- SrAlIO6 (P-31c, No. 163): DFT (r2SCAN) vibrational entropy (50 K) 9.9 J/(mol K), vibrational entropy (100 K) 36.9 J/(mol K), vibrational entropy (200 K) 97.2 J/(mol K), vibrational entropy (298 K) 152.1 J/(mol K), vibrational entropy (600 K) 280.8 J/(mol K), vibrational entropy (1000 K) 388.8 J/(mol K)
- thio-LISICON Li4GeS4: DFT (r2SCAN) vibrational entropy (50 K) 18.9 J/(mol K), vibrational entropy (100 K) 63.0 J/(mol K), vibrational entropy (200 K) 153.9 J/(mol K), vibrational entropy (298 K) 226.8 J/(mol K), vibrational entropy (600 K) 371.7 J/(mol K), vibrational entropy (1000 K) 483.3 J/(mol K)
- ZnInGaTe2Se2 (P1, No. 1): r²SCAN+rVV10 vibrational entropy (50 K) 46.9 J/(mol K), vibrational entropy (100 K) 115.5 J/(mol K), vibrational entropy (200 K) 216.3 J/(mol K), vibrational entropy (298 K) 281.4 J/(mol K), vibrational entropy (600 K) 401.1 J/(mol K), vibrational entropy (1000 K) 489.3 J/(mol K)
- MgHfO3 (R3c, No. 161): DFT (r2SCAN) vibrational entropy (50 K) 4.5 J/(mol K), vibrational entropy (100 K) 18.5 J/(mol K), vibrational entropy (200 K) 55.0 J/(mol K), vibrational entropy (298 K) 88.5 J/(mol K), vibrational entropy (600 K) 163.0 J/(mol K), vibrational entropy (1000 K) 224.0 J/(mol K)
- KVOF4 (P2_1/c, No. 14): DFT (r2SCAN) vibrational entropy (50 K) 23.1 J/(mol K), vibrational entropy (100 K) 64.4 J/(mol K), vibrational entropy (200 K) 133.7 J/(mol K), vibrational entropy (298 K) 185.5 J/(mol K), vibrational entropy (600 K) 293.3 J/(mol K), vibrational entropy (1000 K) 378.7 J/(mol K)
- NdSe2 (P2_1/c, No. 14): r²SCAN+rVV10 vibrational entropy (50 K) 14.7 J/(mol K), vibrational entropy (100 K) 45.0 J/(mol K), vibrational entropy (200 K) 89.1 J/(mol K), vibrational entropy (298 K) 117.6 J/(mol K), vibrational entropy (600 K) 168.9 J/(mol K), vibrational entropy (1000 K) 207.0 J/(mol K)
- Mn2FeCr3O8 (R-3m, No. 166): r²SCAN+U vibrational entropy (50 K) 8 J/(mol K), vibrational entropy (100 K) 41 J/(mol K), vibrational entropy (200 K) 136 J/(mol K), vibrational entropy (298 K) 227 J/(mol K), vibrational entropy (600 K) 434 J/(mol K), vibrational entropy (1000 K) 605 J/(mol K)
- alpha-Tb2S3: DFT (r2SCAN) vibrational entropy (50 K) 16.0 J/(mol K), vibrational entropy (100 K) 51.5 J/(mol K), vibrational entropy (200 K) 114.5 J/(mol K), vibrational entropy (298 K) 159.0 J/(mol K), vibrational entropy (600 K) 242.5 J/(mol K), vibrational entropy (1000 K) 305.5 J/(mol K)
- SrCaCoN2 (C2/m, No. 12): DFT (r2SCAN) vibrational entropy (50 K) 9.5 J/(mol K), vibrational entropy (100 K) 34.5 J/(mol K), vibrational entropy (200 K) 84.0 J/(mol K), vibrational entropy (298 K) 122.5 J/(mol K), vibrational entropy (600 K) 201.5 J/(mol K), vibrational entropy (1000 K) 263.5 J/(mol K)
- C6H4HgN4S2 (C2/c, No. 15): r²SCAN+rVV10 vibrational entropy (50 K) 49 J/(mol K), vibrational entropy (100 K) 121 J/(mol K), vibrational entropy (200 K) 226 J/(mol K), vibrational entropy (298 K) 306 J/(mol K), vibrational entropy (600 K) 488 J/(mol K), vibrational entropy (1000 K) 658 J/(mol K)
- Ca2Mg2GeSi (P4mm, No. 99): DFT (r2SCAN) vibrational entropy (50 K) 12.0 J/(mol K), vibrational entropy (100 K) 52.2 J/(mol K), vibrational entropy (200 K) 127.8 J/(mol K), vibrational entropy (298 K) 181.2 J/(mol K), vibrational entropy (600 K) 281.4 J/(mol K), vibrational entropy (1000 K) 357.0 J/(mol K)
- WO2 (Fm-3m, No. 225): r²SCAN+U vibrational entropy (50 K) 1.8 J/(mol K), vibrational entropy (100 K) 9.3 J/(mol K), vibrational entropy (200 K) 28.2 J/(mol K), vibrational entropy (298 K) 46.5 J/(mol K), vibrational entropy (600 K) 89.4 J/(mol K), vibrational entropy (1000 K) 125.4 J/(mol K) [lab value: WO2 (P21/c): standard entropy 50.54 J/(mol K) (298.15 K)]
- BaPd2As2 (I4/mmm, No. 139): DFT (r2SCAN) vibrational entropy (50 K) 28.0 J/(mol K), vibrational entropy (100 K) 81.5 J/(mol K), vibrational entropy (200 K) 156.0 J/(mol K), vibrational entropy (298 K) 203.5 J/(mol K), vibrational entropy (600 K) 289.5 J/(mol K), vibrational entropy (1000 K) 352.5 J/(mol K)
- Li2ZnGeO4 (Pmn2_1, No. 31): DFT (r2SCAN) vibrational entropy (50 K) 6.4 J/(mol K), vibrational entropy (100 K) 28.0 J/(mol K), vibrational entropy (200 K) 80.8 J/(mol K), vibrational entropy (298 K) 131.2 J/(mol K), vibrational entropy (600 K) 246.4 J/(mol K), vibrational entropy (1000 K) 343.2 J/(mol K)
- TeSe2 (C2, No. 5): r²SCAN+rVV10 vibrational entropy (50 K) 25.2 J/(mol K), vibrational entropy (100 K) 58.5 J/(mol K), vibrational entropy (200 K) 103.5 J/(mol K), vibrational entropy (298 K) 132.0 J/(mol K), vibrational entropy (600 K) 183.3 J/(mol K), vibrational entropy (1000 K) 221.4 J/(mol K)
- CaVP4O12 (C2/c, No. 15): r²SCAN+U vibrational entropy (50 K) 23 J/(mol K), vibrational entropy (100 K) 76 J/(mol K), vibrational entropy (200 K) 189 J/(mol K), vibrational entropy (298 K) 288 J/(mol K), vibrational entropy (600 K) 524 J/(mol K), vibrational entropy (1000 K) 729 J/(mol K)